DFT results

Calculations on the (001) facet of orthorhombic Ga2RhMg3 (space group #71) (7.7 Å thin film) with PBEsol+DMFT yield an electronic heat capacity coefficient γ of 8.598 mJ/(mol K²). Calculations on tetragonal Nb4HfN5 (space group #87) with PBEsol+DMFT yield an electronic heat capacity coefficient γ of 7.86 mJ/(mol K²). Calculations on orthorhombic Sn2In2CuAgS8 (space group #44) with r2SCAN yield a vibrational entropy (50 K) of 56 J/(mol K), a vibrational entropy (100 K) of 155 J/(mol K), a vibrational entropy (200 K) of 329 J/(mol K), a vibrational entropy (298 K) of 451 J/(mol K), a vibrational entropy (600 K) of 685 J/(mol K) and a vibrational entropy (1000 K) of 861 J/(mol K). With r2SCAN, we obtain for orthorhombic GaCo5Sc5 (space group #63) an energy above hull of 127 meV/atom, a cohesive energy of 4.49 eV/atom, a states at Fermi level of 0.64 per eV per atom, an unenhanced Sommerfeld coefficient of 16.5 mJ/(mol K²) and a density of 5.40 g/cm³.